Calculated properties

zinc-blende GaAs in F-43m by DFT-PBE => conventional cell volume (8 atoms) 191.9 Å³
Mn₃Pt intermetallic in P6₃/mmc, hexagonal by DFT-r2SCAN => conventional cell volume 93.15 Å³, number of atoms in the cell 8
lead cadmium tin sulfide Pb₃CdSnS₅ in R3m, rhombohedral by PET-OMat-S (machine-learned potential) => conventional cell volume (hexagonal axes) 759.6 Å³, number of formula units Z 3
Ge₂Bi₅ in Pmna, orthorhombic by r2SCAN+rVV10 => conventional cell volume (Z = 8) 1833 Å³